Computed values

We ran ensemble Monte Carlo (on r2SCAN's valleys corrected by HSE06) on Zn₂P₂S₆ (zinc hexathiohypodiphosphate) (#12) (bands: hse06, direction: fastest, kelvin: 700, field: 100, length: 50) and found that its electron mobility along the field by Monte Carlo at 700 K is 52 cm²/(V s).